{"formula": "In5Ga3Se8", "sg": "P3m1", "xc": "r²SCAN+D3(BJ)", "volume [Å³/atom]": 27.7}
{"formula": "Sc6Te2Se", "sg": "C2/m", "xc": "DFT (r2SCAN)", "volume [Å³/atom]": 22.8}